Computed values

Within DFT-PBEsol, In2AuAg5 (space group I4/mmm, no. 139) is found to have a volume of 18 Å^3/atom.
Within HSE06 + spin-orbit coupling, an InAs/AlAs1−xSbx (x = 0.5625) heterostructure (substrate: InAs(001)) is found to have a CBO (AlAs0.4375Sb0.5625 relative to InAs) of 1.08 eV, a VBO (InAs relative to AlAs0.4375Sb0.5625) of -0.0479 eV, a calculated energy gap of InAs of 0.300 eV and a calculated energy gap of AlAs0.4375Sb0.5625 of 1.34 eV.
Within r2SCAN + spin-orbit coupling, holes in Hg2As3Br (space group C2/c) (remark: The undoped crystal's own electrons and holes change the coefficient by 10 μV/K or more up to 10¹⁸ per cm³ at 900 K, and the second set's often at heavier doping and lower temperature too. Those values hang on the gap, and on giving electrons and holes the same relaxation time. r2SCAN usually makes a gap too narrow. HSE06 gives these bands a gap of 1.45 eV) is found to have a (PF/τ)_max (300 K, abs(S) ≥ 100 μV/K) of 17 ×10¹⁰ W/(m K² s).
Within Boltzmann equation in PET-MAD, on a structure that the potential relaxed and DFT didn't, Mo3Te4 (space group R-3, no. 148) (temperature: 300) is found to have an average fractional linewidth Γ/ω at room temperature from the phonon BTE with an ML potential of 1.82 %, a κ_C/(κ_P + κ_C) at room temperature (phonon BTE, ML potential) of 2.98 %, a MLIP-BTE ratio of four-phonon to total scattering for heat-conducting modes at room temperature of 10.8 % and a phonon mean free path at 50% cumulative lattice thermal conductivity at room temperature (BTE, machine-learning potential) of 66.6 nm.